Y2Mn3RuSi4 in P-4m2 by hybrid DFT (HSE06) → calculated VBM–CBM gap 0.00 eV
Ba2Ni2US5 in C2/m by DFT (r2SCAN) → magnetization M 0.00 μ_B/atom
Sr2Ca2Zn3Si5 in P-6m2 by DFT (r2SCAN) → elastic constant C11 131 GPa, elastic constant C12 43.3 GPa, elastic constant C13 23.9 GPa, elastic constant C33 88.7 GPa, elastic constant C44 40.1 GPa
Tb4HfAl15 in R-3m by DFT (r2SCAN) (remark: metallic, and in good metals electrons carry most of the heat) → bulk-to-shear modulus ratio 1.29, longitudinal wave velocity 5.70 km s⁻¹, transverse elastic wave velocity vt 3.52 km s⁻¹, Debye velocity 3.88 km s⁻¹, ΘD 436 K, amorphous limit of the lattice thermal conductivity 1.0 W/mK
Ba3SrCa3 in P6/mmm by DFT (r2SCAN) → magnetic moment on the strontium atom -0.09 μB
Sc3InS6 in R3, antisite S on the In sublattice by hybrid DFT (HSE06) → transition level ε(+/0) measured from the VBM 0.97 eV, donor ionization energy (+/0) 1.43 eV, acceptor ionization energy (0/-) 0.98 eV, transition level ε(0/-) measured down from the CBM 1.42 eV
Cd4SnS5 in I4/mmm by DFT-PBEsol → heat of formation -0.54 eV atom⁻¹
ZrCo6Ge6(10-11) surface in P6/mmm, spin-restricted by DFT (r2SCAN) → work function Φ 4.88 eV